{"formula": "Ni₄Pd", "sg": "No. 71", "xc": "DFT (r2SCAN)", "elastic constant (C44) [GPa]": 130, "elastic constant (C55) [GPa]": 69.6, "elastic constant (C66) [GPa]": 129}